We ran HSE06 on the rhombohedral Sn4NiPd2(10-11) surface [R-3m] (t_film = 3.6 Å) (remark: doubtful) and found that its average DOS within approximately ±0.2 eV of the Fermi level is 0.500 states/eV per atom.
When IrSn2 [I4/mcm] (on the lattice of CoSn2) is calculated with HSE06, the average DOS within approximately ±0.2 eV of the Fermi level is 0.202 states/eV per atom.
We ran r2SCAN-L on trigonal HfAg2As2 [P-3m1] and found that its average DOS within approximately ±0.2 eV of the Fermi level is 0.086 states/eV per atom.
We ran AM05 on Ni3Ga [I4/mmm] (+1.5% uniaxial strain along [110], other dimensions held) (remark: doubtful: the average over energy may be far from the value at the Fermi level itself, and can even change the other way) and found that its average DOS within approximately ±0.2 eV of the Fermi level is 1.287 states/eV per atom.
When tetragonal Al2GaFe3 [P4/mmm] is calculated with AM05 (remark: doubtful: the cell isn't fully relaxed), the average DOS within approximately ±0.2 eV of the Fermi level is 1.269 states/eV per atom, the spin polarization near the Fermi level is -25.81 % and the maximum spin magnetic moment on a single atom is 0.818 μB.
When the cubic CoLaSrH6(110) surface [F-43m] (t_film = 7.7 Å) is calculated with r²SCAN, the average DOS within approximately ±0.2 eV of the Fermi level is 0.191 states/eV per atom, the spin polarization near the Fermi level is 98.88 % and the maximum spin magnetic moment on a single atom is 1.324 μB.
When rhombohedral IrBa [R-3m] (4 GPa) is calculated with r²SCAN (remark: doubtful), the average DOS within approximately ±0.2 eV of the Fermi level is 0.760 states/eV per atom.
We ran HSE06 on orthorhombic NiSi (nickel monosilicide) [Pmmn] and found that its average DOS within approximately ±0.2 eV of the Fermi level is 0.195 states/eV per atom and its average vF is 7.540 10⁵ m/s.
When hexagonal TaMoC2 [P63/mmc] (using the MoVC2 cell parameters) is calculated with r²SCAN, the average DOS within approximately ±0.2 eV of the Fermi level is 0.430 states/eV per atom.
We ran WC on MgZrPdIn [F-43m] and found that its average DOS within approximately ±0.2 eV of the Fermi level is 0.439 states/eV per atom and its average vF is 5.201 10⁵ m/s.
We ran r²SCAN on the (11-20) surface of SrPd2Al [R-3m] (8.7 Å film) and found that its average DOS within approximately ±0.2 eV of the Fermi level is 0.500 states/eV per atom.
When KSe8 [I-4m2] is calculated with rev-vdW-DF2 (remark: doubtful: it relaxed to a cell whose proportions differ from the given one's by over 8%), the average DOS within approximately ±0.2 eV of the Fermi level is 0.392 states/eV per atom.
When mitrofanovite Pt3Te4 [R-3m] (at 2 GPa) is calculated with PBEsol, the average DOS within approximately ±0.2 eV of the Fermi level is 0.316 states/eV per atom.
We ran r2SCAN+rVV10 on trigonal ReMoS3Se [P3m1] and found that its average DOS within approximately ±0.2 eV of the Fermi level is 0.476 states/eV per atom.
We ran PBEsol on tetragonal In2Au [P4/nmm] and found that its average DOS within approximately ±0.2 eV of the Fermi level is 0.359 states/eV per atom, its Drude ħω_p (rms average over x, y and z) is 7.814 eV, its ab-plane unscreened plasma frequency is 7.870 eV, its unscreened plasma frequency along c is 7.701 eV, its ρ × λ (directional average) is 10.02 10⁻¹⁶ Ω m² and its resistivity–mean free path product in the basal plane is 9.961 10⁻¹⁶ Ω m².
When monoclinic Bi2CaIn4 [C2/m] (using the Li4CaBi2 cell parameters) is calculated with r²SCAN, the average DOS within approximately ±0.2 eV of the Fermi level is 0.575 states/eV per atom.
We ran LAK on SrPtGe3 [I4mm] and found that its average DOS within approximately ±0.2 eV of the Fermi level is 0.325 states/eV per atom.
When SrFe2Ga5 [Immm] is calculated with r²SCAN, the average DOS within approximately ±0.2 eV of the Fermi level is 0.520 states/eV per atom, the spin polarization near the Fermi level is -49.21 % and the maximum spin magnetic moment on a single atom is 2.334 μB.
We ran SOGGA on monoclinic AlNiLa [C2/m] (sheared by +3.38% between the [010] and [100] axes) and found that its average DOS within approximately ±0.2 eV of the Fermi level is 0.519 states/eV per atom.
When Li2Cu [P4/mmm] is calculated with WC, the average DOS within approximately ±0.2 eV of the Fermi level is 0.358 states/eV per atom.
We ran MS-B86bl on rhombohedral CrTa7 [R-3m] and found that its average DOS within approximately ±0.2 eV of the Fermi level is 1.174 states/eV per atom.
When orthorhombic NbTaGe [Fmmm] is calculated with PBEsol, the average DOS within approximately ±0.2 eV of the Fermi level is 0.632 states/eV per atom.
When the orthorhombic AlCa2Si(010) surface [Amm2] (t_film = 15.5 Å) is calculated with PBEsol, the average DOS within approximately ±0.2 eV of the Fermi level is 0.500 states/eV per atom.
When tetragonal AlCu2Hf2SiAs2 [P-4m2] is calculated with HISS, the average DOS within approximately ±0.2 eV of the Fermi level is 0.162 states/eV per atom.